Simulation summary

P2Se7 (#2) / r²SCAN+rVV10 / K0 14 GPa
AuCaF5 (#2) / r2SCAN meta-GGA / K0 23 GPa
BaB2S4 (#9) / r²SCAN+rVV10 / K0 36 GPa
Pt2CaGeSi (#129) / r2SCAN meta-GGA / K0 129 GPa
Mn3O5B (#55) / r²SCAN+U / K0 162 GPa
Bi4F15 (#167) / r2SCAN meta-GGA / K0 54 GPa
Zn2CaF6 (#162) / r2SCAN meta-GGA / K0 84 GPa
CuYTeS (#14) / r2SCAN meta-GGA / K0 66 GPa
MnTi5Sb2 (#140) / r2SCAN meta-GGA / K0 113 GPa
Mg7SiN6 (#72) / r2SCAN meta-GGA / K0 130 GPa
CsRh4GeSiAs (P4/mmm) / r2SCAN meta-GGA / K0 63 GPa
Ta2MnCoIr2Zn2 (P-4m2) / r2SCAN meta-GGA / K0 205 GPa